Simulation summary

* SnGeSe2 (P2_1/m): rVV10 cell volume V 432.4 Å³, number of formula units Z 4
* Hf3TiAl2C2 (P-3m1): r²SCAN cell volume 253.9 Å³, number of formula units Z 2
* MgLa2MnO6 (R-3): PBEsol unit cell volume (hexagonal axes, 30 atoms) 343.4 Å³
* Cu2GaBiO6 (R3): PBEsol unit cell volume (hexagonal axes, Z = 3) 323.7 Å³
* Mg3Pd6Ag2Au (C2/m): HSE06 conventional cell volume (24 atoms) 383.5 Å³
* SbTlF6 (R-3): TPSSh (remark: doubtful: it relaxed to a cell whose proportions differ from the given one's by over 8%) unit cell volume (hexagonal axes) 534.1 Å³, number of formula units Z 3
* Li2AsBiO6 (R3): PBEsol volume of the conventional unit cell (hexagonal axes, 30 atoms) 329.7 Å³, volume per atom 10.99 Å³
* Na2UTaO6 (P4mm): r²SCAN+U unit cell volume 141.2 Å³, number of atoms in the cell 10
* half-Heusler ZrNiGe: PBE volume of the conventional unit cell 204.1 Å³, number of atoms in the cell 12
* Cs2La2Ti3O10 (I4/mmm): r²SCAN volume of the conventional unit cell 496.4 Å³, number of atoms in the cell 34
* HfZr2Pd3 (P4mm): r²SCAN volume of the conventional unit cell (6 atoms) 110.8 Å³
* Pd4GeSi3 (Pm): SevenNet-l3i5 (machine-learned potential) volume of the conventional unit cell 124.3 Å³, number of atoms in the cell 8, volume per atom 15.53 Å³
* MgIn2Sb (Cm): PET-OMat-S (machine-learned potential) cell volume (8 atoms) 218.3 Å³
* LiFeS2 (I-42d): HSE06 cell volume V (16 atoms) 320.3 Å³
* NaCl-type magnesium telluride: PBEsol cell volume V (8 atoms) 206.1 Å³
* Ta2VFe3 (P6_3/mmc): r²SCAN unit cell volume (Z = 2) 164.8 Å³
* Au2Cu3 (Immm): MACE-MPA-0 (machine-learned potential) cell volume 146.1 Å³, number of atoms in the cell 10
* MoCr5 (Cmmm): PBEsol unit cell volume 142.8 Å³, number of formula units Z 2, volume per atom 11.90 Å³
* W5TaAl2 (P-4m2): optB88-vdW cell volume 127.1 Å³, number of formula units Z 1
* SnCO4 (R-3m): PBEsol cell volume V (hexagonal axes) 649.1 Å³, number of formula units Z 6
* In3Ga3Sb5P (Cm): r²SCAN unit-cell volume 726.4 Å³, number of atoms in the cell 24
* ZrCrNi4 (F-43m): r²SCAN conventional cell volume (Z = 4) 308.2 Å³
* MnAg2AuS4 (I-42m): MACE-MPA-0 (machine-learned potential) (remark: doubtful: it relaxed to a cell whose proportions differ from the given one's by over 8%) cell volume V 355.6 Å³, number of atoms in the cell 16
* Pd3Mg (I4/mmm): HSE12s volume of the conventional unit cell (8 atoms) 122.7 Å³